Calculated properties

1. K$_{2}$Al$_{2}$H$_{2}$O$_{3}$ (C2/m): r2SCAN formation energy -2.0 eV per atom